DFT results

Boltzmann equation in r2SCAN predicts that Bi1 O2 (space group C2/c) has a relative coherence contribution to the lattice thermal conductivity at 300 K (BTE, r2SCAN) of 5.76 %, a lattice thermal conductivity anisotropy ratio κ_max/κ_min at 300 K (BTE, r2SCAN) of 1.84, a smallest principal value of the lattice thermal conductivity tensor at 300 K from the Boltzmann transport equation with r²SCAN of 3.42 W/mK, an average phonon linewidth-to-frequency ratio at 300 K from the Boltzmann transport equation with r2SCAN of 2.17 % and a r2SCAN BTE lattice thermal conductivity at 300 K, averaged over x, y and z of 4.59 W/mK.

Boltzmann equation in r2SCAN gives Lu2MoO6 (space group C2/c) a relative coherence contribution to the lattice thermal conductivity at 300 K (BTE, r2SCAN) of 21.45 %, a lattice thermal conductivity anisotropy ratio κ_max/κ_min at 300 K (BTE, r2SCAN) of 1.44, a smallest principal value of the lattice thermal conductivity tensor at 300 K from the Boltzmann transport equation with r²SCAN of 2.21 W/mK, a mode-averaged phonon linewidth normalized by frequency at 300 K with the r2SCAN meta-GGA of 2.6 % and a κl,avg at T = 300 K (r²SCAN) of 2.6 W/mK.

Boltzmann equation in r2SCAN predicts that Cu2ZnGeSeS3 (space group Cm) has a relative coherence contribution to the lattice thermal conductivity at 300 K (BTE, r2SCAN) of 1.76 %, a lattice thermal conductivity anisotropy ratio κ_max/κ_min at 300 K (BTE, r2SCAN) of 1.18, a smallest principal value of the lattice thermal conductivity tensor at 300 K from the Boltzmann transport equation with r²SCAN of 6.72 W/mK, a mode-averaged phonon linewidth normalized by frequency at 300 K with the r2SCAN meta-GGA of 2.4 % and a r2SCAN BTE lattice thermal conductivity at 300 K, averaged over x, y and z of 7.19 W/mK.

Boltzmann equation in r2SCAN+rVV10 gives Al1 As1 O3 (space group R3̄) a relative coherence contribution to the lattice thermal conductivity at 300 K (BTE, r2SCAN) of 0.94 %, a mode-averaged phonon linewidth normalized by frequency at 300 K in r2SCAN with van der Waals corrections of 0.9 % and a r2SCAN BTE lattice thermal conductivity at 300 K, averaged over x, y and z of 38.30 W/mK.

Boltzmann equation in r2SCAN predicts that Ga2 S1 Si1 (space group I4̄2d) has a relative coherence contribution to the lattice thermal conductivity at 300 K (BTE, r2SCAN) of 2.00 %, a lattice thermal conductivity anisotropy ratio κ_max/κ_min at 300 K (BTE, r2SCAN) of 1.04, a lattice thermal conductivity along the least conductive direction at 300 K (r2SCAN) of 13.0 W/mK, an average phonon linewidth-to-frequency ratio at 300 K from the Boltzmann transport equation with r2SCAN of 1.50 % and a r2SCAN BTE lattice thermal conductivity at 300 K, averaged over x, y and z of 13.10 W/mK.